{"formula": "In1 Li4 O6 Sb1", "sg": "No. 5", "xc": "DFT-r2SCAN", "field gradient Vzz (In) [×10²¹ V/m²]": 4.55, "field gradient's asymmetry (In)": 0.12, "quadrupole coupling size (In) [MHz]": 84.9, "highest NQR line (In) [MHz]": 14.1, "field gradient Vzz (Sb) [×10²¹ V/m²]": -1.44, "field gradient's asymmetry (Sb)": 0.84}
{"formula": "Au1 Ga1 V1", "sg": "No. 11", "xc": "DFT-r2SCAN", "field gradient Vzz (V) [×10²¹ V/m²]": -0.29, "quadrupole coupling size (V) [MHz]": 0.360, "highest NQR line (V) [MHz]": 0.076, "field gradient Vzz (Ga) [×10²¹ V/m²]": -5.82, "field gradient's asymmetry (Ga)": 0.31}
{"formula": "Cu2 Li3 O4", "sg": "No. 12", "xc": "DFT-r2SCAN", "field gradient Vzz (Cu) [×10²¹ V/m²]": -8.45, "field gradient's asymmetry (Cu)": 0.13, "quadrupole coupling size (Cu) [MHz]": 44.9, "highest NQR line (Cu) [MHz]": 22.5}
{"formula": "Ni4SnSe8", "sg": "F-43m", "xc": "DFT-r2SCAN", "field gradient Vzz (Ni) [×10²¹ V/m²]": -0.38, "field gradient's asymmetry (Ni)": 0.59, "quadrupole coupling size (Ni) [MHz]": 1.48, "highest NQR line (Ni) [MHz]": 0.779, "field gradient Vzz (Sn) [×10²¹ V/m²]": -0.49, "field gradient's asymmetry (Sn)": 0.00}